| formula | space group | method | longest distance from Ag to its first shell of neighbours [Å] |
|---|---|---|---|
| orthorhombic LiAg₃O₂ (lithium silver oxide) | Ibam | DFT-PBEsol | 2.108 |